Calculated properties

DFT (r2SCAN) gives Al2 Ga2 La1 Y1 (P-3m1) a bare intraband plasma frequency ħω_p of 4.02 eV, a minimum Drude plasma frequency over polarization directions of 3.50 eV, a lowest plasmon energy of 13.29 eV, a percentage of solar radiation absorbed by an opaque slab of 50 %, a luminous transmittance of a 10 nm thick film of 29 % and a spectral extent of optical hyperbolicity of 0.00 eV. DFT (r2SCAN) predicts that B1 La2 Pd1 Pt6 (R-3m) has a bare intraband plasma frequency ħω_p of 3.66 eV, a minimum Drude plasma frequency over polarization directions of 3.49 eV, a lowest plasmon energy of 9.24 eV, a Q<sub>LSP</sub> (−ε′/ε″) at 633 nm of 0.01, a percentage of solar radiation absorbed by an opaque slab of 43 % and a luminous transmittance of a 10 nm thick film of 25 %. DFT (r2SCAN) predicts that Au4 Ba3 Pd2 (C2/m) has a bare intraband plasma frequency ħω_p of 3.50 eV, a minimum Drude plasma frequency over polarization directions of 2.52 eV, a lowest plasmon energy of 7.65 eV, a percentage of solar radiation absorbed by an opaque slab of 57 %, a luminous transmittance of a 10 nm thick film of 41 % and a spectral extent of optical hyperbolicity of 0.00 eV. DFT (r2SCAN) gives InRh2Te3 (P-3m1) a bare intraband plasma frequency ħω_p of 3.01 eV, a minimum Drude plasma frequency over polarization directions of 2.35 eV, a lowest plasmon energy of 17.37 eV, a percentage of solar radiation absorbed by an opaque slab of 44 %, a luminous transmittance of a 10 nm thick film of 24 % and a spectral extent of optical hyperbolicity of 0.00 eV. r2SCAN+rVV10 gives Ag1 Bi4 Pt3 Sr2 (P-4m2) a bare intraband plasma frequency ħω_p of 3.74 eV, a minimum Drude plasma frequency over polarization directions of 2.89 eV, a lowest plasmon energy of 11.86 eV, a Q<sub>LSP</sub> (−ε′/ε″) at 633 nm of 0.20, a percentage of solar radiation absorbed by an opaque slab of 45 % and a luminous transmittance of a 10 nm thick film of 39 %. DFT (r2SCAN) predicts that Na2 Sn4 Sr1 (C2/c) has a bare intraband plasma frequency ħω_p of 2.39 eV, a minimum Drude plasma frequency over polarization directions of 0.54 eV, a lowest plasmon energy of 12.02 eV, a percentage of solar radiation absorbed by an opaque slab of 48 %, a luminous transmittance of a 10 nm thick film of 23 % and a spectral extent of optical hyperbolicity of 0.51 eV. DFT (r2SCAN) predicts that Ga2 La1 Ni4 Sc1 (P-6m2) has a bare intraband plasma frequency ħω_p of 4.31 eV, a minimum Drude plasma frequency over polarization directions of 2.75 eV, a lowest plasmon energy of 13.43 eV, a percentage of solar radiation absorbed by an opaque slab of 40 %, a luminous transmittance of a 10 nm thick film of 28 % and a spectral extent of optical hyperbolicity of 0.00 eV. DFT (r2SCAN) predicts that Ge1 Ni6 Sb1 (Pmm2) has a bare intraband plasma frequency ħω_p of 4.89 eV, a minimum Drude plasma frequency over polarization directions of 4.10 eV, a lowest plasmon energy of 18.44 eV, a Q<sub>LSP</sub> (−ε′/ε″) at 633 nm of 0.39, a percentage of solar radiation absorbed by an opaque slab of 40 % and a luminous transmittance of a 10 nm thick film of 33 %. DFT (r2SCAN) predicts that C2 Mo1 Sc1 (R-3m) has a bare intraband plasma frequency ħω_p of 4.67 eV, a minimum Drude plasma frequency over polarization directions of 4.37 eV, a lowest plasmon energy of 22.43 eV, a percentage of solar radiation absorbed by an opaque slab of 51 %, a luminous transmittance of a 10 nm thick film of 25 % and a spectral extent of optical hyperbolicity of 0.00 eV. r2SCAN+rVV10 predicts that Ba3ScTe5 (P63/mcm) has a bare intraband plasma frequency ħω_p of 2.64 eV, a minimum Drude plasma frequency over polarization directions of 0.17 eV, a lowest plasmon energy of 1.62 eV, an interband absorption edge of 0.38 eV, a transparency window width above the plasmon energy of 0.00 eV and a percentage of solar radiation absorbed by an opaque slab of 67 %. r2SCAN+U predicts that Cl1 F6 Pu2 (Immm) has a bare intraband plasma frequency ħω_p of 0.42 eV, a minimum Drude plasma frequency over polarization directions of 0.08 eV, a lowest plasmon energy of 0.83 eV, a transparency window width above the plasmon energy of 1.42 eV, a percentage of solar radiation absorbed by an opaque slab of 89 % and a luminous transmittance of a 10 nm thick film of 94 %. DFT (r2SCAN) predicts that Ir1 Pd1 Ti1 (Cmcm) has a bare intraband plasma frequency ħω_p of 4.22 eV, a minimum Drude plasma frequency over polarization directions of 4.11 eV, a lowest plasmon energy of 23.30 eV, a percentage of solar radiation absorbed by an opaque slab of 40 %, a luminous transmittance of a 10 nm thick film of 11 % and a spectral extent of optical hyperbolicity of 0.00 eV. DFT (r2SCAN) gives Ba3 In1 O9 Te2 (P-3m1) a bare intraband plasma frequency ħω_p of 2.58 eV, a minimum Drude plasma frequency over polarization directions of 2.52 eV, a lowest plasmon energy of 0.97 eV, an interband absorption edge of 1.21 eV, a transparency window width above the plasmon energy of 0.24 eV and a percentage of solar radiation absorbed by an opaque slab of 78 %. DFT (r2SCAN) gives Mn1 N2 Ti1 (I4<sub>1</sub>/amd) a bare intraband plasma frequency ħω_p of 4.95 eV, a minimum Drude plasma frequency over polarization directions of 2.96 eV, a lowest plasmon energy of 11.79 eV, a Q<sub>LSP</sub> (−ε′/ε″) at 633 nm of 0.31, a percentage of solar radiation absorbed by an opaque slab of 48 % and a luminous transmittance of a 10 nm thick film of 57 %. DFT (r2SCAN) gives Sc2TeSe (P-6m2) a bare intraband plasma frequency ħω_p of 2.76 eV, a minimum Drude plasma frequency over polarization directions of 2.61 eV, a lowest plasmon energy of 8.12 eV, a Q<sub>LSP</sub> (−ε′/ε″) at 633 nm of 0.13, a percentage of solar radiation absorbed by an opaque slab of 57 % and a luminous transmittance of a 10 nm thick film of 65 %. DFT (r2SCAN) gives Ba1 La2 Zn3 (P4/mmm) a bare intraband plasma frequency ħω_p of 3.82 eV, a minimum Drude plasma frequency over polarization directions of 3.55 eV, a lowest plasmon energy of 9.48 eV, a Q<sub>LSP</sub> (−ε′/ε″) at 633 nm of 0.31, a percentage of solar radiation absorbed by an opaque slab of 37 % and a luminous transmittance of a 10 nm thick film of 25 %.